Computed values

[r²SCAN] CaPdPtIn (F-43m): real permittivity ε′ at 633 nm = -10, ε″(633 nm) = 7.8
[r2SCAN+rVV10] Cu2Mo2S5 (#164): volume = 16 Å3/atom
[r²SCAN] RbTlCr2O8 (#147): calculated direct band gap = 2.60 eV, calculated Eg^SOC = 2.43 eV
[r²SCAN] TbAgPb (#186): main component Vzz of the EFG tensor at Ag = 1.03 ×10²¹ V/m², η of the EFG at Ag = 0.00, main component Vzz of the EFG tensor at Pb = 12.6 ×10²¹ V/m², η of the EFG at Pb = 0.00
[CAM-B3LYP] La2ScAlO6 (C2/m): volume = 12 Å3/atom
[r²SCAN] MgAg2In (P4/mmm): ratio of absorption cross-section to particle volume for a small sphere suspended in water at wavelengths of 400 to 700 nm = 9.6 μm²/μm³, ratio of absorption cross-section to particle volume for a small sphere suspended in water at wavelengths of 700 to 1350 nm = 3.3 μm²/μm³
[r2SCAN+rVV10] Fr5BrF4 (C2/m): main component Vzz of the EFG tensor at Br = -2.51 ×10²¹ V/m², η of the EFG at Br = 0.75, magnitude of CQ(Br) = 18.7 MHz, frequency of the uppermost Br NQR line = 10.2 MHz
[r²SCAN] W5Si3 (I4/mcm), dilute Ag solute (remark: it replaces W; with a chemical potential of 0.0 eV for the replaced atom): heat of solution ΔH_sol from the pure element = 1.99 eV
[PET-OMat-S (machine-learned potential)] Nb3IrPd2 (#123): lowest Γ-point phonon frequency excluding acoustic modes (imaginary reported as negative) = 69.26 cm^-1
[r2SCAN+rVV10] Mg2In2Se5 (P-3m1): lattice strain on going from bulk to free-standing monolayer = 0.0 %, d_interlayer (bulk) = 16.43 Å, shortest interlayer contact distance d_min = 3.92 Å
[r2SCAN+rVV10] bismuth sesquioxide (#61): net spin moment = 0.0 μ_B/atom
[r²SCAN] monoclinic Cu2GeS3 (Cc): Cu RMS displacement per axis at 298 K = 0.120 Å, Ge RMS displacement per axis at 298 K = 0.087 Å, S RMS displacement per axis at 298 K = 0.092 Å
[r²SCAN] ScPd7As2 (#139): magnitude of CQ(As) = 4.60 MHz, frequency of the uppermost As NQR line = 2.30 MHz
[HSE] Na4Tl3CoO8 (R-3m): calculated band gap = 2.2 eV
[rev-vdW-DF2] Heusler Co2MnGa (Fm-3m): lowest Γ-point phonon frequency excluding acoustic modes (imaginary reported as negative) = 227.9 cm^-1
[r2SCAN+rVV10] Fr2NaSbCl6 (Fm-3m): volume = 31 Å3/atom
[r²SCAN] D03 FeCo3, single germanium impurity atom (remark: it replaces Co): enthalpy of solution at saturation = 0.03 eV, solute relaxation volume = 2.1 Å³ per solute atom
[r2SCAN with HSE06 band edges] YSc3Se6 (#11), Pr substitutional on Y (Pr_Y), at the allowed chemical potentials that minimize its formation energy: ΔHf (EF = E_VBM + Eg/2) = 0.01 eV
[r2SCAN+U] corundum-type Co4Nb2O9: main component Vzz of the EFG tensor at Nb = 5.29 ×10²¹ V/m², η of the EFG at Nb = 0.00, magnitude of CQ(Nb) = 40.9 MHz, frequency of the uppermost Nb NQR line = 6.82 MHz
[HSE] monoclinic Nb12O29 (remark: the magnetic order is undecided): largest atom-resolved magnetic moment = 0.15 μB, magnetic polarization J = 0.03 T
[r²SCAN] Sc2V2Ge2N (#139): Ge 4p electron count per atom (filled states) = 3.4, centroid of the occupied Ge 4p PDOS (EF = 0) = -2.77 eV, N 2p electron count per atom (filled states) = 4.2, centroid of the occupied N 2p PDOS (EF = 0) = -5.44 eV
[r²SCAN] indium orthotantalate (#30): ⟨V_Bader⟩(In) = 11.6 Å^3, ⟨V_Bader⟩(Ta) = 9.2 Å^3, ⟨V_Bader⟩(O) = 13.0 Å^3
[HSE] TlPbBiMg3In2O12 (R3): calculated direct band gap = 2.12 eV, calculated Eg^SOC = 2.09 eV
[r²SCAN] CaHf4(PO4)6 (R-3), at 300 K: phonon frequency below which 50% of the heat is carried for a grain size of 100 nm = 54 cm^-1
[r²SCAN] V2As (Cmce): nearest-neighbour V–As distance = 2.50 Å
[r²SCAN] Ti2Pd9Ge (#123): ⟨V_Bader⟩(Ti) = 9.5 Å^3, ⟨V_Bader⟩(Pd) = 16.0 Å^3, ⟨V_Bader⟩(Ge) = 13.9 Å^3
[r²SCAN] Na2ErBiS4 (#10): ΔEf = -1.5 eV per atom
[r²SCAN] PmDyO2Se (#11): hole effective mass along the b axis = 0.35 m_0, hole mass along an axis tilted 6° from [101] = 2.4 m_0, hole mass along an axis tilted 4° from [10−1] = 12 m_0
[GGA-PBEsol] In3Al2N2P3 (#160): volume = 19 Å3/atom
[DD-RSH-CAM with spin-orbit coupling] CsAg (#225): calculated minimum direct energy gap less the fundamental gap with the dielectric-dependent range-separated hybrid DD-RSH-CAM = 0.00 eV
[r2SCAN+rVV10] C24H26N2O14Zn2 (#2): shear modulus μ = 9.2 GPa, E-modulus = 24.7 GPa, Poisson's ratio = 0.34, crystal density = 1.85 g cm⁻³, K = 22.2 GPa, universal anisotropy index A^U = 5.9
[r2SCAN+rVV10] Ca2Pd3Al (#166): shear modulus μ = 39 GPa, E-modulus = 104 GPa